Calculated properties

Task: estimate the r2SCAN meta-GGA result for CaP2N4 (Cc) (at 600 K).
Answer: lattice thermal conductivity (a) 3.6 W/(m K), lattice thermal conductivity (b) 3.1 W/(m K) and lattice thermal conductivity (c) 4.7 W/(m K)

Q: What does TM give for CsTcCl6 (R-3m) (remark: doubtful: it includes the strain energy of another functional's geometry)?
A: The energy of formation is -1.05 eV/atom.

Q: What does r²SCAN, against HSE06's band edges give for Cr on Sn's site in BeSnAsP (Cc)?
A: The defect's acceptor level, above the valence-band top is 0.65 eV, the defect's deepest level, from the nearer band edge is 0.65 eV, the peak of the defect's emission is 0.54 eV and the defect's classical barrier to capture is 0.36 eV.

Task: estimate the r2SCAN meta-GGA result for Ca3TeO6 (R-3).
Answer: lattice thermal conductivity in its best direction at 300 K by the Boltzmann equation in r2SCAN 9.14 W/(m K)

Task: estimate the HSE06 hybrid DFT result for Sc3TeS (P21/m).
Answer: computed band gap 0.00 eV

Q: What does DFT (PBEsol) give for a neutral Ca vacancy in SrCaTi2O6 (I-42m) (40-atom cell, from the pure elements) (remark: doubtful)?
A: The defect formation energy is 8.82 eV.

Q: What does r²SCAN+U give for Y2Co(SO4)2(TeO3)2 (P-1)?
A: The energy above hull is 0.0 meV/atom, the density is 4.52 g/cm³ and the formation energy with spin-orbit coupling is -2.136 eV/atom.

Task: estimate the r2SCAN meta-GGA result for CuPtF6 (P-1) (remark: the magnetic order is undecided).
Answer: largest atomic moment 0.77 μB, magnetisation 0.12 T and lead of parallel spins over the best other order 1 meV per magnetic atom

Q: What does DFT (PBEsol) give for NiVO4 (P2/c) (cell parameters taken from FeVO4)?
A: The net moment is 0.17 μB/atom.

Q: What does r²SCAN with HSE06 band edges give for the sulfur self-interstitial in olivine-type Mg2GeS4?
A: The transition level above valence band (+2/+1) is 0.76 eV, the transition level below conduction band (+2/+1) is 2.74 eV, the transition level above valence band (+1/0) is 0.80 eV, the transition level below conduction band (+1/0) is 2.70 eV, the transition level above valence band (0/-2) is 3.13 eV and the transition level below conduction band (0/-2) is 0.37 eV.

Task: estimate the PBEsol+D3(BJ) result for GaSe (I4/mmm).
Answer: energy of formation -0.44 eV/atom
In experiments on GaSe (phase not stated), the formation enthalpy is -161.2 kJ/mol, or -0.8354 eV/atom.

Task: estimate the a dielectric-dependent hybrid+SOC result for K0.5Na0.5Ta0.25Nb0.75O3/Ba0.5Pb0.5Ti0.75Ge0.25O3 on K0.5Na0.5Ta0.25Nb0.75O3(001).
Answer: hole barrier from the first layer into the second -0.943 eV, computed first layer's gap 3.202 eV and computed second layer's gap 2.629 eV

Task: estimate the r2SCAN meta-GGA result for CaNiSn2 (P21/m).
Answer: plasma frequency 4.59 eV, rms Fermi velocity 6.70 ×10⁵ m/s, resistivity times mean free path 16.1 ×10⁻¹⁶ Ω m², lowest plasma frequency 4.22 eV, highest plasma frequency 4.91 eV and resistivity times mean free path along best axis 13.7 ×10⁻¹⁶ Ω m²

Q: What does r2SCAN meta-GGA give for BiRe in contact with a-HfO2 (remark: a learned potential made the glass)?
A: The work function of the parted electrode is 3.983 eV and the unrelaxed work of separation is 0.189 J/m².

Task: estimate the r2SCAN meta-GGA result for MnPd2Ag (P4/mmm).
Answer: permittivity at 633 nm (ε1) -5.6 and permittivity at 633 nm (ε2) 26

Task: estimate the r2SCAN meta-GGA result for Mn4AuC2As (P-6m2).
Answer: shear modulus 83.3 GPa, Young's modulus 214 GPa, Poisson ratio 0.28, density 9.06 g/cm³, hydrostatic bulk modulus 165 GPa and universal anisotropy index 0.02

Task: estimate the HSE06 hybrid DFT result for NaInSnF6 (P42nm).
Answer: computed least direct gap 4.88 eV, computed band gap with spin-orbit coupling 4.81 eV and computed least direct gap with spin-orbit coupling 4.86 eV

Q: What does HSE06 hybrid DFT give for nitrogen incorporated on the sulfur sublattice in Ag2MgSiSe3S (Cm) (remark: further charges may be stable)?
A: The transition level above valence band (0/-1) is 0.10 eV and the transition level below conduction band (0/-1) is 1.80 eV.

Task: estimate the HSE06+SOC result for electrons in Ag2GaAlO4 (P-3m1).
Answer: Seebeck coefficient at 300 K (doping 1e+18 per cm³) -396 μV/K, Seebeck coefficient at 300 K (doping 1e+19 per cm³) -206 μV/K and Seebeck coefficient at 300 K (doping 1e+20 per cm³) -66 μV/K

Q: What does SCAN give for La2SeSHF (P3m1) (superlattice with a 1 + 1 repeat)?
A: The volume is 19.6 Å³/atom.

Task: estimate the r2SCAN meta-GGA result for La2Pd4Al5 (Fmmm).
Answer: energy of formation -0.85 eV/atom

Q: What does r²SCAN+U+rVV10 give for TlMn2Cl6 (11-21) (P-31m) (remark: may be polar)?
A: The surface energy is 0.35 J/m2.

Q: What does HSE06 hybrid DFT give for GaPSSe3 (P1)?
A: The mean electron mass is 0.82 m_e.

Task: estimate the r2SCAN meta-GGA result for Sc7Si2Te2 (011) (Imm2) (Sc-terminated, with Sc and Te beneath).
Answer: mean surface energy 0.88 J/m² and mean tensile surface stress averaged over directions 1.0 N/m

Task: estimate the r²SCAN+rVV10 result for Hf3Ru2Pt (P4/mmm).
Answer: density of states within about 0.2 eV of the Fermi level 0.533 states/eV per atom

Q: What does r2SCAN meta-GGA give for EuSbBS4 (Pnma)?
A: The nearest neighbours (B–S) is 1.79 Å, the nearest neighbours (Sb–S) is 2.40 Å and the nearest neighbours (Eu–S) is 2.96 Å.

Q: What does r2SCAN meta-GGA give for Zn7S6Te (Imm2)?
A: The hole mass (harmonic mean over directions) is 0.401 m_e and the highest zone-centre vibration of the computed cell is 334.4 cm⁻¹.

Q: What does MACE-MPA-0 (machine-learned potential) give for TiInSeS (R3m)?
A: The volume is 21.7 Å³/atom.

Task: estimate the r²SCAN+rVV10 result for amorphous Si0.493B0.288N0.219:H (27 at.% H, 2.413 g/cm3) (remark: a learned potential made the glass; this method failed its lab check; its conductivities tend to be low).
Answer: Allen-Feldman thermal conductivity at 300 K 0.751 W/(m K) and thermal diffusivity at 300 K 0.359 mm²/s

Task: estimate the PET-OMat-S+D3(BJ) (machine-learned potential) result for neutral tin on the gallium site in Fe3GaSn2 (P6/mmm) (supercell size: 36 atoms, reference: pure elements).
Answer: defect formation energy 0.18 eV

Q: What does r2SCAN meta-GGA give for CaLaAu4Zn2 (P4/mmm)?
A: The colour CIELAB (L*) is 88, the colour CIELAB (a*) is -2, the colour CIELAB (b*) is 9 and the colour CIELAB (C*) is 9.

Task: estimate the r2SCAN meta-GGA result for Gd2GeB2O8 (Pbcn).
Answer: Neel temperature 1.8 K, mean field temperature 2.6 K, Curie Weiss temperature -1.4 K, magnon bandwidth 0.23 meV, fastest magnon speed 0.075 km/s and slowest magnon speed 0.05 km/s